Calculated properties

With HSE06 with spin-orbit coupling where it matters, at 300 K, we obtain for K2NiF4-type SnBa2O4 a conduction-band DOS effective mass from HSE06 of 0.38 m_e.